Computed values

Task: estimate the band alignment in G0W0 (on r2SCAN's bands) result for the (010) surface of GaSb3O6 (Cmc21) (remark: the crystal distorts in a learned potential).
Answer: ionisation energy of the most stable surface (G₀W₀) 7.28 eV and E<sub>vac</sub> − E<sub>CBM</sub> (G_0W_0) 2.76 eV